DFT results

* orthorhombic CaTiO3 (Pnma): r²SCAN ε_inf 5.63 [experimental value: electronic permittivity 6.3 (perovskite)]
* Cr₄MgMnSe₈ (F4̄3m): r²SCAN and HSE06 ε_inf 8.29, lattice contribution to the static dielectric constant 2.29, real part of the refractive index 2.88, linear birefringence 0.000, normal-incidence reflectance below the band gap 0.235, high-frequency polarizability α∞ 51.6 Å³ per formula unit
* Hf₂Mg₃N₆Ti (C2/m): r²SCAN (remark: has imaginary modes) ε_inf 8.15, real part of the refractive index 2.85, linear birefringence 0.528, normal-incidence reflectance below the band gap 0.231, high-frequency polarizability α∞ 21.7 Å³ per formula unit, largest ωLO among the polar modes 709 cm^-1
* Li2ZnGeO4 (Pc): r²SCAN ε_inf 3.09, lattice contribution to the static dielectric constant 3.51, real part of the refractive index 1.76, linear birefringence 0.030, normal-incidence reflectance below the band gap 0.076, high-frequency polarizability α∞ 8.46 Å³ per formula unit
* NdP5 (P21/m): r²SCAN ε_inf 11.2, lattice contribution to the static dielectric constant 2.28, real part of the refractive index 3.35, linear birefringence 0.212, normal-incidence reflectance below the band gap 0.291, high-frequency polarizability α∞ 23.9 Å³ per formula unit
* B₅Na₃O₁₀Sr (P1̄): HSE ε_inf 2.37, real part of the refractive index 1.54, linear birefringence 0.046, normal-incidence reflectance below the band gap 0.045, high-frequency polarizability α∞ 16.6 Å³ per formula unit
* InS₅Sr₂Y (Cmc2₁): r²SCAN ε_inf 5.48, lattice contribution to the static dielectric constant 18.4, real part of the refractive index 2.34, linear birefringence 0.038, normal-incidence reflectance below the band gap 0.161, high-frequency polarizability α∞ 31.5 Å³ per formula unit
* BaC₂ (C2/c): HSE ε_inf 3.28, real part of the refractive index 1.81, linear birefringence 0.074, normal-incidence reflectance below the band gap 0.083, high-frequency polarizability α∞ 7.22 Å³ per formula unit
* Cr₂O₆Re (P4₂/mnm): r²SCAN+U and HSE06 ε_inf 6.76, lattice contribution to the static dielectric constant 8.91, real part of the refractive index 2.60, linear birefringence 0.171, normal-incidence reflectance below the band gap 0.197, high-frequency polarizability α∞ 14.5 Å³ per formula unit
* Fe₂RbS₃ (Cmcm): r²SCAN and HSE06 ε_inf 5.16, lattice contribution to the static dielectric constant 3.22, real part of the refractive index 2.27, linear birefringence 0.638, normal-incidence reflectance below the band gap 0.151, high-frequency polarizability α∞ 20.2 Å³ per formula unit
* chernovite-(Y) (AsO₄Y): HSE ε_inf 3.20, real part of the refractive index 1.79, linear birefringence 0.110, normal-incidence reflectance below the band gap 0.080, high-frequency polarizability α∞ 7.94 Å³ per formula unit
* BaCoO₆Rh (P1): r²SCAN+U and HSE06 ε_inf 8.92, lattice contribution to the static dielectric constant 9.67, real part of the refractive index 2.99, linear birefringence 1.452, normal-incidence reflectance below the band gap 0.248, high-frequency polarizability α∞ 22.0 Å³ per formula unit
* cubic perovskite CdF₃Rb: r²SCAN ε_inf 2.30, lattice contribution to the static dielectric constant 9.60, real part of the refractive index 1.52, linear birefringence 0.000, normal-incidence reflectance below the band gap 0.042, high-frequency polarizability α∞ 6.22 Å³ per formula unit
* tetragonal double perovskite CaO₆Sr₂W: r²SCAN (remark: has imaginary modes) ε_inf 4.02, real part of the refractive index 2.01, linear birefringence 0.018, normal-incidence reflectance below the band gap 0.112, high-frequency polarizability α∞ 16.6 Å³ per formula unit, largest ωLO among the polar modes 760 cm^-1
* AgO₆RuSb (C2/c): HSE ε_inf 7.11, real part of the refractive index 2.67, linear birefringence 0.526, normal-incidence reflectance below the band gap 0.207, high-frequency polarizability α∞ 18.0 Å³ per formula unit
* Ba₂Bi₂Ca (Cmc2₁): r²SCAN and r²SCAN+rVV10 ε_inf 8.47, lattice contribution to the static dielectric constant 6.46, real part of the refractive index 2.91, linear birefringence 0.065, normal-incidence reflectance below the band gap 0.239, high-frequency polarizability α∞ 36.9 Å³ per formula unit
* Be₄SeTe₃ (P4̄m2): HSE ε_inf 6.53, real part of the refractive index 2.56, linear birefringence 0.000, normal-incidence reflectance below the band gap 0.191, high-frequency polarizability α∞ 26.3 Å³ per formula unit
* AlS₇VY₃ (P6₃): r²SCAN and HSE06 ε_inf 6.23, lattice contribution to the static dielectric constant 8.12, real part of the refractive index 2.50, linear birefringence 0.033, normal-incidence reflectance below the band gap 0.183, high-frequency polarizability α∞ 37.5 Å³ per formula unit
* orthorhombic CaO₃Zr (Pnma): r²SCAN ε_inf 4.27, lattice contribution to the static dielectric constant 33.3, real part of the refractive index 2.07, linear birefringence 0.020, normal-incidence reflectance below the band gap 0.121, high-frequency polarizability α∞ 8.02 Å³ per formula unit [experimental value: refractive index 2.05 (orthorhombic perovskite, at 589 nm, least principal value)]
* Mn₂O₆Pd (C2/m): HSE ε_inf 7.03, real part of the refractive index 2.65, linear birefringence 1.245, normal-incidence reflectance below the band gap 0.205, high-frequency polarizability α∞ 15.5 Å³ per formula unit
* LaLuO₃ (R3̄): HSE ε_inf 3.87, real part of the refractive index 1.97, linear birefringence 0.043, normal-incidence reflectance below the band gap 0.106, high-frequency polarizability α∞ 9.04 Å³ per formula unit
* Au₂CaF₁₂ (P4̄m2): r²SCAN and r²SCAN+rVV10 (remark: has imaginary modes) ε_inf 2.55, real part of the refractive index 1.60, linear birefringence 0.005, normal-incidence reflectance below the band gap 0.053, high-frequency polarizability α∞ 19.0 Å³ per formula unit, largest ωLO among the polar modes 685 cm^-1
* B₂BaF₈ (C2/m): HSE ε_inf 1.97, real part of the refractive index 1.41, linear birefringence 0.015, normal-incidence reflectance below the band gap 0.028, high-frequency polarizability α∞ 8.11 Å³ per formula unit
* Ba₂O₆SbTb (Fm3̄m): r²SCAN (remark: has imaginary modes) ε_inf 3.98, lattice contribution to the static dielectric constant 18.7, real part of the refractive index 1.99, linear birefringence 0.000, normal-incidence reflectance below the band gap 0.110, high-frequency polarizability α∞ 18.0 Å³ per formula unit
* CaMg₃O₄ (Cmmm): r²SCAN ε_inf 3.24, lattice contribution to the static dielectric constant 9.82, real part of the refractive index 1.80, linear birefringence 0.002, normal-incidence reflectance below the band gap 0.082, high-frequency polarizability α∞ 8.53 Å³ per formula unit
* In₂Se₃ (Cc): r²SCAN and r²SCAN+rVV10 ε_inf 7.01, lattice contribution to the static dielectric constant 4.29, real part of the refractive index 2.65, linear birefringence 0.067, normal-incidence reflectance below the band gap 0.204, high-frequency polarizability α∞ 23.2 Å³ per formula unit [experimental value: In2Se3 (phase not stated): electronic permittivity 9.53]
* O₃SeSr (P2₁/m): r²SCAN ε_inf 3.24, lattice contribution to the static dielectric constant 8.39, real part of the refractive index 1.80, linear birefringence 0.119, normal-incidence reflectance below the band gap 0.082, high-frequency polarizability α∞ 7.82 Å³ per formula unit
* Mg₂O₈Pt₃ (R3̄m): HSE ε_inf 4.90, real part of the refractive index 2.21, linear birefringence 0.443, normal-incidence reflectance below the band gap 0.143, high-frequency polarizability α∞ 20.6 Å³ per formula unit
* ZrO2 (P42/nmc): r²SCAN ε_inf 5.07, lattice contribution to the static dielectric constant 50.8, real part of the refractive index 2.25, linear birefringence 0.132, normal-incidence reflectance below the band gap 0.148, high-frequency polarizability α∞ 4.66 Å³ per formula unit [experimental value: electronic permittivity 4.9 (tetragonal, orientation average); ZrO2 (baddeleyite, P21/c): size of the birefringence 0.07 (greatest minus least index); ZrO2 (tetragonal, P42/nmc): refractive index 2.05 (film, visible region, approximate)]
* AlCrF5 (Immm): HSE ε_inf 2.07, real part of the refractive index 1.44, linear birefringence 0.012, normal-incidence reflectance below the band gap 0.032, high-frequency polarizability α∞ 5.25 Å³ per formula unit
* MnRh₂Se₄ (Fd3̄m): r²SCAN and HSE06 ε_inf 11.7, lattice contribution to the static dielectric constant 0.83, real part of the refractive index 3.42, linear birefringence 0.000, normal-incidence reflectance below the band gap 0.299, high-frequency polarizability α∞ 27.1 Å³ per formula unit
* Tm5Re2O12 (C2/m): PBEsol+U ε_inf 5.54, lattice contribution to the static dielectric constant 10.9, real part of the refractive index 2.35, linear birefringence 0.455, normal-incidence reflectance below the band gap 0.163, high-frequency polarizability α∞ 33.9 Å³ per formula unit